Simulation summary

orthorhombic Sr3Si5 (Fdd2) by r2SCAN -> convex hull distance ΔE_hull 29 meV/atom, cohesion energy 4.02 eV/atom, DOS at EF 0.18 per eV per atom, bare Sommerfeld coefficient 3.44 mJ/(mol K²), density 3.27 g/cm³
monoclinic AgCo5Se8 (Cm) by r2SCAN -> convex hull distance ΔE_hull 60 meV/atom, cohesion energy 3.59 eV/atom, DOS at EF 0.22 per eV per atom, bare Sommerfeld coefficient 7.4 mJ/(mol K²), density 6.73 g/cm³
rhombohedral Ba2Pd6SiAs (R-3m) by r2SCAN -> convex hull distance ΔE_hull 22 meV/atom, cohesion energy 4.36 eV/atom, DOS at EF 0.42 per eV per atom, bare Sommerfeld coefficient 9.9 mJ/(mol K²), density 7.91 g/cm³
orthorhombic LaCu3Zn2 (Cmmm) by r2SCAN -> convex hull distance ΔE_hull 0.0 meV/atom, cohesion energy 3.35 eV/atom, DOS at EF 0.52 per eV per atom, bare Sommerfeld coefficient 7.32 mJ/(mol K²), density 7.75 g/cm³